Simulation summary

Crystal	Space group	System	Method	Remark	Result
Ba2Bi2O2Se3	C2/m	-	r²SCAN+rVV10	-	nearest neighbours (Bi–O) 2.08 Å; nearest neighbours (Ba–O) 2.60 Å; nearest neighbours (Bi–Se) 2.91 Å
AlTiN2	P4/mmm	neutral Ti vacancy, Ti-rich	DFT-r2SCAN	-	unrelaxed formation energy 3.32 eV; change of net moment 0.0 μB
sodalite-type Mg₄P₆N₁₂S	-	As atom occupying a S lattice site (AsS), at the allowed chemical potentials that minimize its formation energy	r²SCAN with HSE06 band edges	-	formation energy with Fermi level in mid gap -0.56 eV
Li12FeCr3Ti4O20	Pm	-	r²SCAN+U	the magnetic order is undecided	largest atomic moment 3.97 μB; magnetisation 0.07 T; lead of parallel spins over the best other order -33 meV per magnetic atom
AlGa₅P₃N₃	P3m1, trigonal	-	DFT-r2SCAN	without LO-TO splitting	highest zone-center phonon frequency 653 cm⁻¹
MnBa₄P₄	P4₂/nmc, tetragonal	-	r²SCAN+rVV10	-	theoretical whole band gap of the insulating spin 0.95 eV
RbKAl2Sn2	P4mm	-	DFT-r2SCAN	-	electrons per atom (filled shells, Sn 5s) 1.4; band centre from the Fermi level (filled shells, Sn 5s) -6.92 eV; electrons per atom (filled shells, Sn 5p) 3.2; band centre from the Fermi level (filled shells, Sn 5p) -2.15 eV
1L PbI₂ contacted by Ag (110)	-	-	r²SCAN+rVV10	-	unrelaxed work of separation 0.426 J/m²; spacing 2.59 Å; work function of the contact 4.20 eV; change of vacuum level on adding the sheet -0.334 eV
Y₄SeS₂	R3̄m, rhombohedral	-	DFT-r2SCAN	-	shear modulus 41.8 GPa; Young's modulus 106 GPa; Poisson ratio 0.27; density 4.89 g/cm³; hydrostatic bulk modulus 76.7 GPa
Co₃Hg₂O₈	P1̄, triclinic	-	DFT-HSE06	-	theoretical band gap 1.9 eV
Cu₃Ni₅	Cmmm, orthorhombic	-	DFT-r2SCAN	-	mean Bader basin volume (Ni) 10.9 Å³; mean Bader basin volume (Cu) 10.7 Å³
NiZnCs₂F₆	R3̄m, rhombohedral	-	r²SCAN+U	-	volume 16 Å³ per atom
KRbH₂I₄	I222, orthorhombic	-	DFT-r2SCAN	-	formation energy -1.0 eV per atom
In₂Ti₅Hf	I4/mmm, tetragonal	-	DFT-r2SCAN	-	field gradient Vzz (Hf) 23.7 ×10²¹ V/m²; field gradient's asymmetry (Hf) 0.00; quadrupole coupling size (Hf) 1931 MHz; highest NQR line (Hf) 414 MHz; field gradient Vzz (In) -8.16 ×10²¹ V/m²; field gradient's asymmetry (In) 0.00
orthorhombic TiLa₂O₅	-	-	DFT-HSE06	-	net magnetic moment 0.0 μB per atom
La3Y13O24	P1	-	DFT-r2SCAN	-	bulk modulus 141 GPa